Calculated properties

According to DFT (PBEsol), A15 Nb$_3$Pb has a magnetic moment of 0.00 μB per formula unit.
According to r2SCAN+rVV10, Ca1 Hf1 S3 (No. 63) has a magnetic moment of 0.00 μB per formula unit.
At the r2SCAN meta-GGA level, Al10 C10 Ca4 Mg1 (No. 156) shows a net moment per formula unit of 0.00 μB.
At the r2SCAN meta-GGA level, TaV5Si2 (P-4m2) shows a magnetic moment per formula unit of 1.58 μB.
At the r2SCAN+rVV10 level, CsNa2BO3 (Pmmn) shows a magnetic moment per formula unit of 0.00 μB.
At the DFT (PBEsol) level, Ag1 Cl1 Ir2 P2 (No. 139) shows a magnetic moment of 0.00 μB/formula unit.
According to r2SCAN meta-GGA, MgIrSn (Fddd) has a magnetic moment of 0.00 μB per formula unit.
At the PBE+U level, Cr1 F6 K1 Rb1 (No. 216) (remark: another spin order may be lower) shows a total magnetic moment per formula unit of 2.00 μB.